Formula & Symmetry & Case & Functional & Remark & Result \\
\hline
NiAs-type ScTe & - & - & DFT (PBEsol) & - & formation enthalpy -1.23 eV/atom \\
double perovskite Ba$_{2}$LuBiO$_{6}$ & - & - & DFT (r2SCAN) & - & convex hull distance ΔE$_{hull}$ 0.0 meV per atom; cohesive energy 5.45 eV/atom; D$_{calc}$ 8.07 g/cm3; SOC-corrected formation energy -2.627 eV/atom \\
Mg1 Mo2 O4 & No. 227 & - & r²SCAN+U & - & resultant moment per magnetic site with spin orientations relaxed 0.00 Bohr magnetons \\
Co4 Cu1 Mn1 Sn2 & No. 123 & ε$_{biax}$ = +1.5% in the (001) plane & DFT (PBEsol) & - & ε$_{zz}$ (z normal to the (001) plane) -2.601 % \\
NaCl-type NaI(100) grown on cubic LiBr(100) & - & - & r²SCAN+rVV10 & - & work of interfacial separation 0.17 J/m2; minimum interfacial distance 3.18 Å; interface dipole Δ -0.01 eV \\
a-In$_{0.4}$Sn$_{0.23}$Zn$_{0.23}$W$_{0.14}$O$_{1.71}$ & - & - & r²SCAN+rVV10 & a learned potential made the glass; this method failed its lab check; its conductivities tend to be low & κ$_{AF}$(300 K) 0.690 W/m-K; thermal diffusivity (300 K) 0.286 mm²/s \\
Pd2 Ti1 Tl1 & No. 225 & - & DFT (r2SCAN) & - & total magnetic moment per atom 0.00 μ_B/atom \\
Ag1 Al3 Ca2 Ga4 & No. 115 & - & DFT (r2SCAN) & - & dip position in the reflection spectrum 570 nm; R at the reflectance dip 53 % \\
MgPtCd & P63/mmc & (11-20) surface & DFT (r2SCAN) & - & E$_{vac}$ − E$_{F}$ 4.14 eV \\
Ba4CaTe5 & R-3m & -1.5% biaxial strain in the (0001) plane & hybrid DFT (HSE06) & - & lattice parameter a 4.810 Å; cell length c 60.80 Å; D$_{calc}$ 5.018 g/cm3; ⟨d$_{NN}$⟩ 3.419 Å; shortest Ba–neighbor distance in the first coordination shell 3.481 Å; distance from barium to the furthest atom in its first coordination sphere 3.484 Å \\
Cu1 F6 In1 Li1 & No. 102 & - & DFT (r2SCAN) & - & electron effective mass m$_{n}$* (density of states) 18 m_e; conduction band effective density of states N$_{c}$ at room temperature 2e+21 per cm³; energy distance to the next-lowest conduction band with the same spin orientation 0.00 eV; valence band DOS mass 42 m_e; effective density of states in the valence band at room temperature 6.8e+21 per cm³; valence-band separation E$_{v1}$ − E$_{v2}$ within the VBM spin channel 0.00 eV \\
In2 Se4 Sr1 & No. 70 & $\mathrm{Li_{Sr}}$ center, on the 16f position with (x, y, z) = (0.12, 0.37, 0.12) & r²SCAN+rVV10 with HSE06 band edges & further charges may be stable & 0–0 transition energy for electron capture starting from charge state 0 2.03 eV; lattice relaxation energy for electron capture by the 0 charge state 0.40 eV; avg. phonon energy (e⁻ capture at q = 0) 17 meV; lower limit of the Huang-Rhys parameter for electron capture at q = 0 22.8; classical electron capture barrier ΔE$_{b}$ (initial charge 0) 1.68 eV; vertical emission energy for radiative electron capture by the 0 state 1.63 eV \\
Mg2 Pb1 Sb4 Si1 & No. 82 & ε$_{biax}$ = +1.6% in the (001) plane & PET-MAD-S 1.6+D3(BJ) (machine-learned potential) & - & ΔE vs. the undeformed cell 2.507 meV per atom; average in-plane normal stress (+ tensile, − compressive) 0.762 GPa \\
Ca2 Mg1 O6 W1 & No. 14 & $\mathrm{V_{W}}$ center & r²SCAN with HSE06 band edges & further charges may be stable & N$_{unpaired}$ (q = -4) 0.00; N$_{unpaired}$ (q = -5) 1; N$_{unpaired}$ (q = -6) 0.00 \\
As1 Nb6 P1 S12 & No. 6 & - & WC & - & N(E) within ~0.4 eV of E$_{F}$ 0.457 states/eV per atom \\
B10 Co1 Y2 & No. 55 & - & DFT (r2SCAN) & - & ρλ along the worst axis 30.4 ×10⁻¹⁶ Ω m² \\